PbMnH2Cl8 (C2/m) / r2SCAN+U+rVV10 / electron density-of-states effective mass 17 m0 / CB effective density of states at room temperature 1.7e+21 cm^-3 / separation between the lowest conduction band and the next one of the same spin 0.27 eV / effective hole mass 1.9 m0 / hole DOS mass mdh 7.3 m0 / Nv at room temperature 5e+20 cm^-3
AlInAs2(100) [P-4m2] [zincblende (110)] deposited on lanthanum copper oxysulfide (102) [P4/nmm] / r2SCAN+rVV10 with HSE06 band edges / VBM of AlInAs2 relative to LaCuOS 0.54 eV / CBM of AlInAs2 relative to LaCuOS -0.92 eV